Simulation summary

With r²SCAN, we obtain for In2IrO6 in Pnnm, no. 58 an unsigned on-site spin magnetic moment (Ir, w/ SOC) of 0.95 Bohr magnetons.
Calculations on Cs2PuI4Br2 in C2/m with r2SCAN+rVV10 yield a b-axis hole effective mass of 1.1 m0, a hole effective mass at 17° from the c axis of 6.0 m0 and a hole effective mass at 17 degrees from the direction perpendicular to the bc plane of 22 m0.
With r²SCAN, we obtain for CoMn3N4 in I-42m, no. 121 a Vzz(Co) of 0.39 ×10²¹ V/m², a quadrupole asymmetry parameter for cobalt of 0.00, an absolute value of the nuclear quadrupole coupling constant of cobalt of 3.96 MHz, a maximum cobalt nuclear quadrupole resonance (NQR) frequency of 0.849 MHz, a Vzz(N) of -0.75 ×10²¹ V/m² and a quadrupole asymmetry parameter for nitrogen of 0.18.
Calculations on Fdd2 Ag2O3(110) on F-43m AlAs(110) with r2SCAN+rVV10 yield an ideal work of separation of 5.37 J m-2, a closest atomic contact across the interface of 1.69 angstrom and an interface dipole Δ of 1.25 eV.
With HISS, we obtain for In2AlBAs4 in Amm2, no. 38 (lattice fixed to that of In2AlBP4) a theoretical Eg^dir of 0.784 eV.
Calculations on the AlInAs2 (100) [zincblende (110)]/TiO2 (110) [P4_2/mnm] interface with r2SCAN+rVV10 yield an ideal work of separation of 0.70 J m-2, a closest atomic contact across the interface of 1.79 angstrom and an interface dipole Δ of -0.33 eV.
Calculations on Sc6GaSb2 in P-62m, no. 189 with r²SCAN yield a bare Drude plasma energy of 1.64 eV, a smallest eigenvalue of the unscreened plasma frequency tensor of 1.27 eV, a position of the lowest plasmon resonance of 14.60 eV, an αs (opaque sample) of 54 %, a visible light transmittance of a 10 nm film of 34 % and a hyperbolic bandwidth of 0.00 eV.
Calculations on the Ag2In3 (1 0 0) surface in P4/mbm, no. 127 (11.2 Å thick) with PBEsol yield a surface energy of 0.63 J m-2.
With PBEsol, we obtain for silver metaphosphate in C2/m, no. 12 (remark: doubtful) a direction-averaged optical dielectric constant of 4.484 and a n_avg (long-wavelength limit, mean over directions) of 2.118.
Calculations on CrGeO3 in Pmma, no. 51 (nonmagnetic calculation) with HSE06 (remark: doubtful: it includes the strain energy of another functional's geometry) yield an energy referenced to the state obtained from a ferromagnetic (FM) initial guess of 3555 meV per Cr atom.
With r²SCAN, we obtain for the Mn4FeGa (1 0 1) surface in C2/m, no. 12 a WF of 4.41 eV.
With r2SCAN+rVV10 with HSE06 band edges, we obtain for Al_Si in ordered SiSe1.5S0.5 in Cm, no. 8 (remark: further charges may be stable) a number of unpaired spins in charge state 0 of 1 and a number of unpaired spins in charge state -1 of 0.00.